First-principles data

ZnSc2GeO6 (R3, rhombohedral), at a temperature of 300 K by DFT (r2SCAN) => cubic anharmonic force as a percentage of the harmonic force at classical thermal displacements 15, percentage of the inverse lifetime of heat-carrying phonons due to four-phonon collisions 12, wave-like tunneling share of κL in percent 7
ScZrPt2Sn2 (R3m) by DFT (r2SCAN) => average net Bader charge per Sc atom 1.67 e, average net Bader charge per Zr atom 1.78 e, average net Bader charge per Pt atom -1.87 e, average net Bader charge per Sn atom 0.14 e
La4Cu6MnS10 (P-1), (1-13) surface, ending in half a plane of S over half a plane of S and La by DFT (r2SCAN) => specific surface energy 0.7 J/m2
ZnO (zinc(II) oxide) (R3m, rhombohedral), N incorporated on the O sublattice (site 3 of 4), dopant: N, 25% by DFT (r2SCAN) (remark: doubtful) => calculated width of the largest electronic gap close to EF 0.336 eV; vs measured: undoped ZnO (P63mc): band gap = 3.2 eV (bulk)
Y2CuGa2Ge (P-6m2, hexagonal) by DFT (r2SCAN) => elastic stiffness C11 195 GPa, elastic stiffness C12 60.2 GPa, elastic stiffness C13 48.4 GPa, elastic stiffness C33 113 GPa, elastic stiffness C44 54.3 GPa
Ba2NH (barium hydride nitride) (R-3m, rhombohedral), Ba vacancy defect by r2SCAN with HSE06 band edges => PL FWHM (300 K, electron capture, initial charge +4) 0.48 eV
alpha-gallia, (10-10)-plane biaxial strain: +1% by DFT (r2SCAN) => softest optical mode frequency at q = 0 (negative if unstable) 152.3 cm-1, isotropic average of the lattice thermal conductivity tensor at room temperature 13.35 W m-1 K-1, κph(300 K) perpendicular to the c axis 12.44 W m-1 K-1, c-axis lattice thermal conductivity at room temperature 15.18 W m-1 K-1, average κL at room temperature (isotopically pure) 13.45 W m-1 K-1; vs measured: unstrained Ga2O3 (β, C2/m): thermal conductivity = 21 W/(m K)
BaSr2Mg (P4mm) by DFT (r2SCAN) => volume 49 Å3/atom
La3YBi4 (Cmmm, orthorhombic) by r2SCAN+rVV10 => modulus of rigidity (G) 31.7 GPa, Young's modulus (Y) 79.7 GPa, lateral contraction ratio ν 0.26, ρ 7.94 g/cm³, incompressibility K 54.5 GPa, universal anisotropy factor AU 1.5
BiSb (R-3m) by r2SCAN+rVV10 => Bi 6s projected DOS at the Fermi level (states/eV per Bi atom) 0.009, Bi 6p projected DOS at the Fermi level (states/eV per Bi atom) 0.065, Sb 5s projected DOS at the Fermi level (states/eV per Sb atom) 0.017, Sb 5p projected DOS at the Fermi level (states/eV per Sb atom) 0.051
OsB2(110) (ruthenium diboride structure) covered by Sn(100) by r2SCAN+rVV10 => interfacial cleavage energy 1.82 J/m2, work of adhesion (capped at twice the metal surface energy) 1.19 J/m2, contact angle 0 °, interfacial separation 2.26 angstrom
Ba3Zn3Bi (P63/m, hexagonal) by DFT (r2SCAN) => L* (CIELAB colour) 72, CIE a* 1, CIELAB b* -5, CIELAB chroma C* 5
Ca3CoMnO6 (C2/c, monoclinic) by r2SCAN+U => E_hull 0.0 meV atom⁻¹, ρ 4.32 g/cm³
Gd3CCl3 (I4132) by DFT (r2SCAN) => bulk modulus K 53 GPa
HgBeTe2 (Cm) by r2SCAN+rVV10 and r2SCAN => max. thickness-shear k² 0.4 %, max. e31,f (clamped film) 0.21 C/m², maximum thin-film energy harvesting figure of merit 0.34 GPa
Ti2VIr (P42/mmc, tetragonal) by DFT (r2SCAN) => absolute value of the spin moment μS at the Ti site (SOC included) 0.28 Bohr magnetons